Ba2FeUO6 (space group Fm-3m); r²SCAN+U; vibrational free energy F_vib at T = 50 K: 49 meV/atom; vibrational free energy F_vib at T = 100 K: 46 meV/atom; vibrational free energy F_vib at T = 200 K: 33 meV/atom; vibrational free energy F_vib at T = 298 K: 10 meV/atom; vibrational free energy F_vib at T = 600 K: -99 meV/atom; vibrational free energy F_vib at T = 1000 K: -301 meV/atom
Al2AsSb (space group R3m); PBEsol; mean atomic volume: 26.0 Å^3/atom
Fe3Co2 (space group R-3m); r2SCAN; calculated bandgap energy: 0.00 eV
LiMg2GaS4 (space group I-42m); PBEsol; average electron effective mass: 0.29 m_e
LaZnAl(100) surface (space group C2/m), 7.6 Å film; LDA; N(E) within ~0.2 eV of E_F: 0.869 states/eV per atom
Ag5Fe2F12 (space group C2/m); r²SCAN+U; Pugh's ratio B/G: 4.80; longitudinal acoustic velocity: 3.70 km/s; shear wave velocity: 1.49 km/s; mean sound speed: 1.69 km/s; T_D: 207 K; κ_min: 0.63 W/(m K)
AgBi2S3Cl (space group P21/m), electron carriers; r²SCAN + spin-orbit coupling (remark: The undoped crystal's own electrons and holes change the coefficient by 10 μV/K or more up to 10¹⁹ per cm³ at 900 K, and the second set's often at heavier doping and lower temperature too. Those values hang on the gap, and on giving electrons and holes the same relaxation time. r2SCAN usually makes a gap too narrow. HSE06 gives these bands a gap of 1.16 eV); thermoelectric power at 600 K and a carrier density of 1e+18 cm⁻³: -524 uV/K; thermoelectric power at 600 K and a carrier density of 1e+19 cm⁻³: -338 uV/K; thermoelectric power at 600 K and a carrier density of 1e+20 cm⁻³: -172 uV/K; thermoelectric power at 600 K and a carrier density of 1e+21 cm⁻³: -57 uV/K
PtSnO4 (space group Cmmm); r2SCAN; calculated spin-orbit-corrected direct band-gap energy: 0.47 eV